Calculated properties

Q: What does r2SCAN give for CrAu14Ge (Amm2)?
A: The g(E_F) is 0.33 per eV per atom.

Q: What does r2SCAN give for triclinic intermetallic Rh₂Pd₃Pt₂ (P1̄)?
A: The g(E_F) is 1.13 per eV per atom.

Q: What does r2SCAN give for orthorhombic intermetallic SrLaAu₃ (Cmcm)?
A: The g(E_F) is 0.49 per eV per atom.

Task: estimate the r2SCAN result for orthorhombic intermetallic Mg₈Au₂Al (Imm2).
Answer: g(E_F) 0.29 per eV per atom